| Crystal | Symmetry | Functional | Remark | Result |
|---|---|---|---|---|
| cubic tungstia | - | DFT-LDA | doubtful | unit cell volume (Z = 1) 53.31 Å³ |
| Ba2AuP (barium gold phosphide) | #63 | r2SCAN+rVV10 | - | unit cell volume (16 atoms) 481.6 Å³ |